[HSE03] LaCoAl6 (P4/mmm, tetragonal): unit cell volume = 147.8 Å³, number of formula units Z = 1
[PBEsol] LiSbSe2 (I41/amd): unit cell volume = 358.2 Å³, number of atoms in the cell = 16, volume per atom = 22.39 Å³
[PET-OMat-S (machine-learned potential)] Pb2CaNP (P4/mmm, tetragonal): unit cell volume = 118.1 Å³, number of formula units Z = 1
[r2SCAN+rVV10] K2[B(OH)3](C2O4) (Pnma): unit cell volume = 701.4 Å³, number of formula units Z = 4
[r2SCAN] cubic perovskite CsHgF3 (Pm-3m, cubic): unit cell volume (Z = 1) = 96.47 Å³, volume per atom = 19.29 Å³
[HSE06] zinc-blende cadmium oxide: unit cell volume (Z = 4) = 132.3 Å³
[r2SCAN+rVV10] TaMoS4 (Pmmn, orthorhombic): unit cell volume = 226.1 Å³, number of formula units Z = 2
[r2SCAN+U+rVV10] KNi2CrF8 (C2/m, monoclinic): unit cell volume (Z = 2) = 352.1 Å³
[PBEsol] Ba5BiPO2 (Cm, monoclinic): unit cell volume (18 atoms) = 560.4 Å³
[r2SCAN] Sn2Ge4Se2Te3S (Cm, monoclinic): unit cell volume (Z = 2) = 654.0 Å³
[PBEsol] Y2Co3RuSi4 (P-4m2, tetragonal): unit cell volume (10 atoms) = 147.8 Å³, volume per atom = 14.78 Å³
[PET-OMAD-S (machine-learned potential)] NbTa5C6 (P-3m1, trigonal): unit cell volume = 131.5 Å³, number of atoms in the cell = 12
[SevenNet-0 (machine-learned potential)] CSi3 (R3m, rhombohedral): unit cell volume (hexagonal axes) = 173.7 Å³, number of atoms in the cell = 12
[r2SCAN] In4WO5 (P2_1, monoclinic): unit cell volume = 1291 Å³, number of atoms in the cell = 80
[SevenNet-l3i5 (machine-learned potential)] AlTe (aluminum monotelluride) (C2/m, monoclinic): unit cell volume (4 atoms) = 99.54 Å³, volume per atom = 24.89 Å³
[PBEsol] monoclinic Cr5Te8 (C2/m): unit cell volume (Z = 2) = 619.8 Å³, volume per atom = 23.84 Å³
[HSE06] FrAsN2 (Fd-3m, cubic): unit cell volume = 542.4 Å³, number of formula units Z = 8
[SevenNet-l3i5 (machine-learned potential)] Sr6GaBiO2 (P4/mmm, tetragonal): unit cell volume (Z = 1) = 279.8 Å³, volume per atom = 27.98 Å³
[SOGGA] Pb2Hg4STe5 (P3m1, trigonal): unit cell volume = 424.8 Å³, number of formula units Z = 1
[r2SCAN] cristobalite-type germania (P4_12_12, tetragonal): unit cell volume = 176.1 Å³, number of atoms in the cell = 12, volume per atom = 14.67 Å³
[r2SCAN] cubic zirconium nitride: unit cell volume = 96.46 Å³, number of formula units Z = 4
[r2SCAN+rVV10] CdInPSe (R3m): unit cell volume (hexagonal axes, 12 atoms) = 321.8 Å³, volume per atom = 26.82 Å³
[r2SCAN] NaInPb2 (P4/mmm): unit cell volume = 111.6 Å³, number of formula units Z = 1
[PBEsol] Cd3Mg3S2Se4 (P3m1, trigonal): unit cell volume = 311.2 Å³, number of atoms in the cell = 12
[r2SCAN] Mg2B (P-3m1): unit cell volume (6 atoms) = 94.99 Å³
[MACE-MPA-0 (machine-learned potential)] Cr3Ge (Cmmm, orthorhombic): unit cell volume (Z = 2) = 99.18 Å³
[r2SCAN] In2GaAlTe4 (C2): unit cell volume (16 atoms) = 540.2 Å³
[r2SCAN] Ba2YAuO4 (P4/mmm, tetragonal): unit cell volume = 160.3 Å³, number of atoms in the cell = 8, volume per atom = 20.04 Å³
[r2SCAN] RbK2Li9Nb12O24 (P-31m, trigonal): unit cell volume = 496.8 Å³, number of formula units Z = 1
[r2SCAN+D3(BJ)+SOC] Sn3N4 (tin nitride) (I-43d, cubic): unit cell volume (28 atoms) = 410.2 Å³
[r2SCAN] AlSi38BC38N2 (Pm, monoclinic): unit cell volume = 817.6 Å³, number of formula units Z = 1
[PBEsol] rock-salt magnesium selenide: unit cell volume (Z = 4) = 161.8 Å³